Task: estimate the rev-vdW-DF2 result for CdSn3O4 (P4mm, No. 99).
Answer: conventional cell volume (8 atoms) 144.3 Å³ and volume per atom 18.04 Å³

Task: estimate the DFT (PBEsol) result for Pt6STe5 (Cm, No. 8).
Answer: cell volume 519.7 Å³, number of formula units Z 2 and volume per atom 21.66 Å³